Computed values

MgIn₂Te₄ (magnesium indium telluride) (R3̄m) / r2SCAN+rVV10 / hydrostatic pressure coefficient of the energy gap 72.7 meV/GPa / calculated volumetric deformation potential of the energy gap -1.96 eV / calculated volume deformation potential of the minimum direct band gap -1.90 eV / modulus of hydrostatic compression 27.0 GPa